Computed values

1. iron gallium silicide (Fe5Ga2Si) [I4/mmm, #139]: TASK magnetic moment 1.47 μB per atom